Simulation summary

We ran r2SCAN+rVV10 on Cs2Sn3Br8 (C2/m) and found that its ⟨q_Bader⟩(Cs) is 0.86 e, its ⟨q_Bader⟩(Sn) is 1.18 e and its ⟨q_Bader⟩(Br) is -0.66 e.
We ran r2SCAN meta-GGA on gallium oxide (R-3) and found that its ⟨q_Bader⟩(Ga) is 1.99 e and its ⟨q_Bader⟩(O) is -1.33 e.